Simulation summary

Q: What does r²SCAN give for Mg2HfNbN4 in P2/m?
A: The ρλ product along the least favorable axis is 30.2 ×10⁻¹⁶ Ω m².

Q: What does r²SCAN give for SbAs2P in P4mm?
A: The ρλ product along the least favorable axis is 267 ×10⁻¹⁶ Ω m².

Q: What does r²SCAN give for AlGaNi4Ti2 in P-3m1?
A: The ρλ product along the least favorable axis is 15.4 ×10⁻¹⁶ Ω m².

Task: estimate the r²SCAN result for Rh2TcTi3 in P4/mmm.
Answer: ρλ product along the least favorable axis 19.0 ×10⁻¹⁶ Ω m²

Q: What does r²SCAN give for Ag3CuMg4 in P4/mmm?
A: The ρλ product along the least favorable axis is 10.6 ×10⁻¹⁶ Ω m².

Task: estimate the r²SCAN result for BaCd11 in I4_1/amd.
Answer: ρλ product along the least favorable axis 36.1 ×10⁻¹⁶ Ω m²

Task: estimate the r²SCAN result for La2Ni2In in P4/mbm.
Answer: ρλ product along the least favorable axis 17.9 ×10⁻¹⁶ Ω m²

Task: estimate the r²SCAN result for Au4Ga7La3 in C2/m.
Answer: ρλ product along the least favorable axis 32.2 ×10⁻¹⁶ Ω m²